Computed values

DFT (r2SCAN) predicts that La2Pt3ZnSi4 in P-4m2 has a Fermi-level DOS including spin-orbit effects of 0.35 per eV per atom and an atomization energy per atom with SOC of 5.39 eV/atom.
r²SCAN+D3(BJ) predicts that Sr3Bi2Se4Te2 in R-3m has a CBM effective mass of 0.21 m_e.
hybrid DFT (HSE06) predicts that BrCu$_{3}$I$_{2}$ in Imm2, No. 44 has a computed electronic band gap of 2.5 eV.
DFT (r2SCAN) predicts that AuPd$_{4}$Sc$_{5}$ in P4/mmm, No. 123 has a bulk modulus K of 121 GPa.